Simulation summary

a-Sn0.55Ga0.35In0.1O1.775 / r2SCAN with HSE06's shift (remark: a learned potential made the glass) / refractive index at 633 nm 2.035
amorphous Zn54In46 oxide / r2SCAN with HSE06's shift (remark: a learned potential made the glass) / refractive index at 633 nm 2.177